Calculated properties

With G₀W₀@r2SCAN, we obtain for thiospinel Cr2MgS4 (start: r²SCAN) a band gap by G0W0 from r2SCAN of 2.54 eV, a least direct gap within one spin by G0W0 from r2SCAN of 2.54 eV, a splitting of the conduction edge between the spins by G0W0 from r2SCAN of 0.12 eV and a splitting of the valence edge between the spins by G0W0 from r2SCAN of 0.55 eV.